{"formula": "Ba2Al3Ge", "sg": "Pmm2, no. 25", "xc": "r2SCAN", "remark": "metallic, and in good metals electrons carry most of the heat", "K/μ": 1.26, "speed of sound (longitudinal) [km/s]": 4.74, "shear-wave speed cs [km/s]": 2.95, "Debye sound velocity vD [km/s]": 3.25, "characteristic Debye temperature Θ [K]": 311, "minimum lattice contribution to the thermal conductivity [W/m-K]": 0.61}
{"formula": "amorphous Hf0.37Ta0.31Al0.25Zr0.07O2.03", "xc": "r2SCAN+rVV10", "remark": "a learned potential made the glass", "ρ [g cm⁻³]": 7.27}
{"formula": "RaLaEuZnO5", "sg": "Fmmm, no. 69", "xc": "r2SCAN", "volume [Å3/atom]": 15}
{"formula": "CaFeAsF", "sg": "P4/nmm, no. 129", "xc": "r2SCAN", "ab-plane hole mass [mₑ]": 0.48}